Computed values

[r2SCAN meta-GGA] Ba₂C₃ [C2/m]: cell volume V (10 atoms) = 235.0 Å³
[r2SCAN+rVV10] CsTlAg₂I₄ [I222]: cell volume V (Z = 2) = 645.4 Å³
[PET-MAD-S 1.6 (machine-learned potential)] Au4Pd3 [Immm]: cell volume V (Z = 2) = 231.4 Å³, volume per atom = 16.53 Å³
[r2SCAN meta-GGA] LaMgFeAl₂ [P4/mmm]: cell volume V (Z = 1) = 104.7 Å³, volume per atom = 20.94 Å³